* SiP2Se6 in R3: DFT (r2SCAN) refractive indices for light polarised (across c) 3.130, refractive indices for light polarised (along c) 2.320
* Ag3VSe3S in R3m: r²SCAN and r²SCAN+rVV10 refractive indices for light polarised (across c) 2.450, refractive indices for light polarised (along c) 2.503